Within RPBE, the (001) surface of Cd2SnAs4 (Pnma) (remark: on (001), C nearest to Cd, O to As and Cd) is found to have a RPBE dissociative adsorption energy of CO2 (adjacent fragments) of 1.81 eV.